PET-OMat-S (machine-learned potential) gives SrGa2Al2 [C2/m, #12] a cell volume (20 atoms) of 441.5 Å³ and a volume per atom of 22.08 Å³.